Simulation summary

Q: What does r²SCAN+rVV10 give for Hg$_{4}$MnIn$_{2}$Te$_{8}$ in I-4m2, #119?
A: The total magnetic moment is 0.00 μB per formula unit.